Calculated properties

FeN<sub>2</sub> [Pnnm] was studied in r2SCAN, where its volume of the unit cell (6 atoms) equals 48.30 Å³ and its volume per atom equals 8.050 Å³.
Within r2SCAN+rVV10, Cu4SnTe4 [P-4] is found to have a volume of the unit cell of 1834 Å³ and a number of formula units Z of 8.
Within r2SCAN+rVV10, NbTi<sub>3</sub>As<sub>5</sub> [C2/m] is found to have a volume of the unit cell of 679.0 Å³, a number of formula units Z of 4 and a volume per atom of 18.86 Å³.
Within PBE+D3(BJ), CdAl<sub>2</sub> [I4/mmm] is found to have a volume of the unit cell (6 atoms) of 107.9 Å³ and a volume per atom of 17.99 Å³.
Within r2SCAN, NbNi2Ru [P4/mmm] is found to have a volume of the unit cell (4 atoms) of 51.60 Å³.
Ba<sub>3</sub>Pb<sub>2</sub>B<sub>3</sub>O<sub>9</sub>Br [C222<sub>1</sub>] was studied in r2SCAN, where its volume of the unit cell equals 1219 Å³ and its number of formula units Z equals 4.
Within PET-MAD-S 1.6 (machine-learned potential), ScGeInTe4 [I-4m2] is found to have a volume of the unit cell of 419.3 Å³ and a number of atoms in the cell of 14.
Within r2SCAN+rVV10, Ru<sub>3</sub>Sr<sub>6</sub>O<sub>14</sub> [P3] is found to have a volume of the unit cell of 346.6 Å³ and a number of formula units Z of 1.
BiPtZr<sub>6</sub>Sb [P-6] was studied in PBEsol, where its volume of the unit cell equals 195.5 Å³, its number of atoms in the cell equals 9 and its volume per atom equals 21.72 Å³.
YRb<sub>3</sub>F<sub>6</sub> [P2<sub>1</sub>/c] was studied in r2SCAN, where its volume of the unit cell (20 atoms) equals 416.4 Å³.
Within r2SCAN, ZnNi<sub>14</sub>Si [I4/mmm] is found to have a volume of the unit cell of 339.8 Å³ and a number of atoms in the cell of 32.
Within r2SCAN, Be<sub>2</sub>U<sub>4</sub>C<sub>3</sub> [R-3m] is found to have a volume of the unit cell (hexagonal axes, Z = 3) of 354.0 Å³ and a volume per atom of 13.11 Å³.
In<sub>2</sub>CuNaSe<sub>4</sub> [Ama2] was studied in PBEsol+D3(BJ), where its volume of the unit cell (32 atoms) equals 810.3 Å³.
Within r2SCAN, NiMnAs [Pnma] is found to have a volume of the unit cell (Z = 4) of 166.3 Å³ and a volume per atom of 13.86 Å³.
α-MnAs [P63/mmc] was studied in PBEsol, where its volume of the unit cell (Z = 2) equals 59.53 Å³.
GaCuI<sub>3</sub>Br [Cm] was studied in LDA, where its volume of the unit cell (12 atoms) equals 340.5 Å³ and its volume per atom equals 28.38 Å³.
La<sub>2</sub>Ba<sub>3</sub>Ge<sub>2</sub>Se<sub>4</sub> [R-3m] was studied in r2SCAN+rVV10, where its volume of the unit cell (hexagonal axes, 66 atoms) equals 2043 Å³.
Within r2SCAN, Au2CuSn [R3m] is found to have a volume of the unit cell (hexagonal axes, Z = 3) of 227.0 Å³.
In5P3Sb2 [R3m] was studied in PBEsol, where its volume of the unit cell (hexagonal axes) equals 866.7 Å³ and its number of formula units Z equals 3.
Within PBE, CuAu-I ordered InGaAs2 [P-4m2] is found to have a volume of the unit cell of 106.5 Å³ and a number of formula units Z of 1.
TiMnLiO<sub>4</sub> [P4<sub>3</sub>22] was studied in r2SCAN+U, where its volume of the unit cell (28 atoms) equals 296.8 Å³.
CdCl2-type CoCl<sub>2</sub> was studied in r2SCAN+rVV10, where its volume of the unit cell (hexagonal axes, 9 atoms) equals 183.2 Å³.
AlNi<sub>2</sub>V [Fm-3m] was studied in HSE06, where its volume of the unit cell equals 189.3 Å³, its number of formula units Z equals 4 and its volume per atom equals 11.83 Å³.
Within r2SCAN, BeHg<sub>2</sub>Cu<sub>5</sub>Ge<sub>2</sub>Te<sub>10</sub> [C2] is found to have a volume of the unit cell of 2209 Å³ and a number of formula units Z of 4.
Within r2SCAN, CdBeGe<sub>2</sub>As<sub>4</sub> [I-4] is found to have a volume of the unit cell of 358.9 Å³, a number of formula units Z of 2 and a volume per atom of 22.43 Å³.
Within PBEsol, La4VP2Se [P2/m] (remark: not the ground state) is found to have a volume of the unit cell (Z = 1) of 219.0 Å³.
Within PET-OMat-S (machine-learned potential), VCo3Ni2 [C2/m] is found to have a volume of the unit cell of 131.6 Å³, a number of formula units Z of 2 and a volume per atom of 10.97 Å³.
Within r2SCAN, MgNi<sub>2</sub>FeN [P4/mmm] is found to have a volume of the unit cell of 55.80 Å³ and a number of formula units Z of 1.
Within r2SCAN, Hg<sub>5</sub>Sr<sub>4</sub>O<sub>8</sub>I<sub>2</sub> [C2/m] is found to have a volume of the unit cell (38 atoms) of 832.2 Å³.
Within rev-vdW-DF2, Ga<sub>2</sub>SeTe<sub>2</sub> [R3m] is found to have a volume of the unit cell (hexagonal axes) of 381.5 Å³ and a number of atoms in the cell of 15.
ScCl [R-3m] was studied in r2SCAN+rVV10, where its volume of the unit cell (hexagonal axes, 12 atoms) equals 279.4 Å³.
Within PBE, SrLiAs [P-62m] is found to have a volume of the unit cell of 218.1 Å³, a number of atoms in the cell of 9 and a volume per atom of 24.23 Å³.